- Mn2HF3 [P2_1/c]: DFT-r2SCAN unit cell volume (24 atoms) 296.9 Å³
- tungsten trisulphide (WS3) [P6/mmm]: DFT (LDA) unit cell volume (Z = 3) 321.9 Å³, volume per atom 26.83 Å³
- CaIn2 [P6_3/mmc]: DFT-PBE unit cell volume 166.4 Å³, number of atoms in the cell 6
- Ta2CAs [R3m]: DFT-PBEsol unit cell volume (hexagonal axes) 166.6 Å³, number of atoms in the cell 12, volume per atom 13.88 Å³
- In2S2Se [R-3m]: rev-vdW-DF2 unit cell volume (hexagonal axes, Z = 3) 351.8 Å³
- NiRh4Ir2Pt2 [C2/m]: DFT-r2SCAN unit cell volume 250.2 Å³, number of formula units Z 2, volume per atom 13.90 Å³
- NdOs2B2 [Fddd]: DFT-r2SCAN unit cell volume 602.8 Å³, number of atoms in the cell 40, volume per atom 15.07 Å³
- ZrIrCuIn [F-43m]: DFT-PBEsol unit cell volume (16 atoms) 266.0 Å³
- Lu2S3 [R-3c]: DFT-r2SCAN unit cell volume (hexagonal axes, Z = 6) 710.7 Å³
- NiAl2 [Fm-3m]: DFT (LDA) unit cell volume (12 atoms) 174.5 Å³, volume per atom 14.54 Å³
- FeCoAl2 [I4/mmm]: DFT-r2SCAN unit cell volume (Z = 2) 95.28 Å³, volume per atom 11.91 Å³
- NaAgClBr [R3m]: DFT-PBE unit cell volume (hexagonal axes) 292.8 Å³, number of formula units Z 3, volume per atom 24.40 Å³
- C15 HfCo2 [Fd-3m]: MACE-MPA-0 (a learned potential that was trained on PBE), at its own relaxed structure and not DFT's unit cell volume (24 atoms) 325.9 Å³
- CsNbO3 [R3m]: DFT-HSE06 unit cell volume (hexagonal axes, Z = 3) 231.8 Å³
- In2BiSb [P2/m]: r²SCAN+rVV10 unit cell volume 277.6 Å³, number of formula units Z 2, volume per atom 34.70 Å³
- KGeO3 [P4mm]: DFT-r2SCAN unit cell volume 69.94 Å³, number of formula units Z 1
- BaSrFe2Rh2P4 [C222]: MACE-MPA-0 (machine-learned potential) unit cell volume 369.7 Å³, number of formula units Z 2
- YBiV2O8 [I-4m2]: r²SCAN+rVV10 unit cell volume 328.4 Å³, number of formula units Z 2
- ThHfTe5 [P2_1/m]: r²SCAN+rVV10 unit cell volume 473.8 Å³, number of atoms in the cell 14
- L12 TiPd3 [Pm-3m]: DFT-PBEsol unit cell volume 57.78 Å³, number of atoms in the cell 4
- InGaScAlO6 [Cm]: DFT-PBE unit cell volume 242.2 Å³, number of formula units Z 2, volume per atom 12.11 Å³
- Bi2Sc2HfSnO12 [Cmm2]: r²SCAN+rVV10 unit cell volume (36 atoms) 454.7 Å³
- ScRh4Al3 [R-3m]: HISS unit cell volume (hexagonal axes, 24 atoms) 330.0 Å³
- Nb5Cr3 [P4/mmm]: DFT-r2SCAN unit cell volume 123.9 Å³, number of formula units Z 1